PBEsol+DMFT run on PtV2Se6 (space group C2/m), 2D slab, 1 layer finished: electronic heat capacity coefficient γ = 43.326 mJ/(mol K²)
DFT-r2SCAN run on ScPd6Zn5 (space group Cmmm) finished: energy above hull = 6 meV/atom, cohesive energy = 3.66 eV/atom, states at Fermi level = 0.28 per eV per atom, unenhanced Sommerfeld coefficient = 8.0 mJ/(mol K²), density = 9.65 g/cm³
DFT-r2SCAN run on Ta2Sn (space group I4/mmm) finished: entropy at 298.15 K = 110.97 J/(mol K)
DFT-r2SCAN run on TiW7 (space group P4/mmm) finished: vibrational entropy (50 K) = 15.2 J/(mol K), vibrational entropy (100 K) = 71.2 J/(mol K), vibrational entropy (200 K) = 174.4 J/(mol K), vibrational entropy (298 K) = 247.2 J/(mol K), vibrational entropy (600 K) = 381.6 J/(mol K), vibrational entropy (1000 K) = 482.4 J/(mol K)